DFT results

Te5S (C2, #5), temperature: 300 | Boltzmann equation in r²SCAN+rVV10 | orientation-averaged phonon thermal conductivity at 300 K from r²SCAN Boltzmann transport calculations 1.29 W/(m K) | minimum principal component of κph(300 K) from the BTE at the r²SCAN level 0.84 W/(m K) | r2SCAN Boltzmann-transport lattice thermal conductivity anisotropy (highest/lowest direction) at 300 K 2.15 | average relative linewidth ⟨Γ/ω⟩ at 300 K from the r2SCAN phonon Boltzmann equation 2.42 % | proportion of κL due to wave-like phonon tunnelling at 300 K (Boltzmann equation, r2SCAN) 4.80 %
GaCdSbS (Pmn21, #31), temperature: 300 | Boltzmann equation in r²SCAN+rVV10 | orientation-averaged phonon thermal conductivity at 300 K from r²SCAN Boltzmann transport calculations 9.35 W/(m K) | minimum principal component of κph(300 K) from the BTE at the r²SCAN level 7.78 W/(m K) | r2SCAN Boltzmann-transport lattice thermal conductivity anisotropy (highest/lowest direction) at 300 K 1.44 | average relative linewidth ⟨Γ/ω⟩ at 300 K from the r2SCAN phonon Boltzmann equation 1.06 % | proportion of κL due to wave-like phonon tunnelling at 300 K (Boltzmann equation, r2SCAN) 0.52 %
antiperovskite K3OI, temperature: 300 | Boltzmann equation in r²SCAN | orientation-averaged phonon thermal conductivity at 300 K from r²SCAN Boltzmann transport calculations 0.86 W/(m K) | minimum principal component of κph(300 K) from the BTE at the r²SCAN level 0.86 W/(m K) | r2SCAN Boltzmann-transport lattice thermal conductivity anisotropy (highest/lowest direction) at 300 K 1.00 | average relative linewidth ⟨Γ/ω⟩ at 300 K from the r2SCAN phonon Boltzmann equation 6.20 % | proportion of κL due to wave-like phonon tunnelling at 300 K (Boltzmann equation, r2SCAN) 14.00 %